With r²SCAN, we obtain for GdYAl4 (F-43m) a magnetic moment of 1.3 μB/atom.

With r²SCAN, we obtain for cubic MgZrNiZn (F-43m) a permittivity at 633 nm (ε1) of 2.6 and a permittivity at 633 nm (ε2) of 13.

Calculations on CdBeSe2 (I-42d) with r2SCAN shifted to the HSE06 gap yield a refractive index at long wavelengths of 2.45, an electronic permittivity of 5.99, a refractive index at 589 nm of 2.59, a birefringence at long wavelengths of 0.083, a birefringence at 589 nm of 0.099 and a Abbe number of 12.

Calculations on Au_{Sn} in Ruddlesden-Popper Ba2SnO4 (I4/mmm) (substitution level 1/5) with r²SCAN yield a net spin moment of the cell of 1 μB and a largest spin moment on one atom of 0.402 μB.

Calculations on La2Ta3NbIr4 (C222) with GGA-PBEsol yield a bulk modulus of 167 GPa.

Calculations on orthorhombic BaCoOS(100) surface (Cmcm) (outermost layer BaCoOS, subsurface BaCoOS) with r²SCAN yield an empty surface states below conduction bottom of 0.50 eV and a tensile surface stress averaged over directions of -0.6 N/m.

With r2SCAN with HSE06 band edges, we obtain for Zn_{i} in orthorhombic ordered Mg0.25Zn0.75O (Pmn21) (remark: further charges may be stable) a transition level above valence band (+2/+1) of 2.97 eV, a transition level below conduction band (+2/+1) of 0.23 eV, a transition level above valence band (+1/0) of 3.15 eV and a transition level below conduction band (+1/0) of 0.06 eV.

Calculations on hexagonal IrGa2Al6 (P-62m) with r²SCAN yield an electrons per atom (filled shells, Al 3p) of 1.9 and a band centre from the Fermi level (filled shells, Al 3p) of -4.37 eV.

Calculations on orthorhombic Ag3NbTe2S2 (Cmm2) with r2SCAN+rVV10 and r2SCAN (remark: signs depend on the cell's orientation) yield a piezoelectric stress coefficient (e15) of 0.07 C/m², a piezoelectric stress coefficient (e24) of -0.09 C/m², a piezoelectric stress coefficient (e31) of -0.01 C/m², a piezoelectric stress coefficient (e32) of -0.08 C/m² and a piezoelectric stress coefficient (e33) of -0.03 C/m².

Calculations on monoclinic Ba(SCN)2 (C2/c) with r²SCAN yield an elastic constant (C44) of 11.0 GPa, an elastic constant (C55) of 7.6 GPa, an elastic constant (C66) of 16.2 GPa, an elastic constant (C15) of 7.0 GPa, an elastic constant (C25) of 4.4 GPa and an elastic constant (C35) of 6.2 GPa.

Calculations on Mg on Nd's site in NdMoO4Br (P-1) (site 2i at 0.14 0.13 0.73, in the growth that favours it most) with r2SCAN with HSE06 band edges (remark: further charges may be stable) yield a formation energy with Fermi level in mid gap of 2.00 eV.

Calculations on oxygen diffusion via vacancies in GeO2 (rutile, doubly positive) with CCSD(T) embedded in RPA+ (remark: not checked against measurements) yield a migration barrier (one hop, over the shortest distance, 2.42 Å) of 0.62 eV.